DFT results

MgAgAu2 (space group Fm-3m, cubic) was studied in r2SCAN, where its L* equals 93, its a* (CIELAB colour) equals 0.00, its color parameter b* equals 0.00 and its metric chroma C*ab equals 1.

Ba2CaSn2 (space group C2/m, monoclinic) was studied in r2SCAN, where its optical reflectivity R at 450 nm equals 47 %, its optical reflectivity R at 550 nm equals 48 %, its optical reflectivity R at 633 nm equals 46 % and its optical reflectivity R at 650 nm equals 45 %.